orthorhombic Ni$_2$La$_3$O$_7$ [No. 63] by r²SCAN+U -> elastic constant (C11) 233 GPa, elastic constant (C12) 119 GPa, elastic constant (C13) 125 GPa, elastic constant (C22) 222 GPa, elastic constant (C23) 105 GPa, elastic constant (C33) 250 GPa
C$_{20}$H$_{19}$NO$_4$ [No. 2], under biaxial strain of -3.6% in the (010) plane, other dimensions fixed by PET-OMAD-S+D3(BJ) (machine-learned potential) -> energy relative to the unstrained cell 1.852 meV/atom, mean in-plane stress, positive in tension -1.100 GPa
AgNiLa [No. 63] by r2SCAN meta-GGA -> absorption of a small sphere in water (400 to 700 nm) 19 μm²/μm³, absorption of a small sphere in water (700 to 1350 nm) 5.6 μm²/μm³
SbN$_2$H$_6$F$_5$ [No. 62] by r²SCAN+rVV10 -> mean Bader basin volume (Sb) 17.8 Å³, mean Bader basin volume (N) 11.1 Å³, mean Bader basin volume (H) 1.9 Å³, mean Bader basin volume (F) 14.3 Å³
calcite CaCO$_3$, H in an interstitial position (H$_\text{i}$) by the study of a defect (r²SCAN, against HSE06's band edges) -> defect's formation energy in mid-gap, under the growth that favours it 1.74 eV
C$_{14}$H$_{18}$N$_2$O [No. 2] by r²SCAN+rVV10 shifted to the HSE06 gap -> refractive index at long wavelengths 1.78, electronic permittivity 3.17, refractive index at 589 nm 1.85, birefringence at long wavelengths 0.477, birefringence at 589 nm 0.597, Abbe number 14
TiMn2Pt3 [Cmmm] by r2SCAN meta-GGA -> volume 14.9 Å³ per atom
SnCa$_3$Si$_2$O$_9$ [No. 14] by r2SCAN meta-GGA -> electron Frohlich coupling 2.47, electron polaron binding 162 meV, electron polaron mass 0.88 m_e, mean longitudinal polar phonon 63 meV
NiW0.875Mo0.125O4 [P2/c], random alloy by r²SCAN+U -> mixing energy -0.1 meV/atom, interaction parameter -0.004 eV per shared site, net spin moment 0.00 μB/atom, density 7.64 g/cm³, volume above Vegard's law -0.1 %
CuPt$_4$Ni$_4$ [No. 139] by r²SCAN + SOC -> spin magnetisation 0.48 T
MoMg$_3$N$_4$ [No. 12], T/K = 300 by r2SCAN meta-GGA -> median free path (heat carriers) 110 nm, median speed (heat carriers) 4.1 km/s, median lifetime (heat carriers) 21 ps
ReAg$_3$Cl$_7$ [No. 8] by r²SCAN+rVV10 -> sizes of spin moments (with spin-orbit coupling, Re) 1.67 μB